Computed values

Mg<sub>3</sub>SSe<sub>2</sub> in Immm, orthorhombic was studied in LDA, where its volume of the conventional unit cell (12 atoms) equals 224.0 Å³.
Within r2SCAN, ZrTi3Zn4 in P4/mmm is found to have a unit-cell volume (8 atoms) of 128.6 Å³ and a volume per atom of 16.07 Å³.
Li<sub>2</sub>Zr<sub>3</sub>N<sub>4</sub> in R3m, rhombohedral was studied in r2SCAN, where its unit cell volume (hexagonal axes) equals 298.6 Å³ and its number of formula units Z equals 3.
Within rev-vdW-DF2, Se<sub>5</sub>S<sub>3</sub> in P1, triclinic is found to have a conventional cell volume of 213.1 Å³ and a number of atoms in the cell of 8.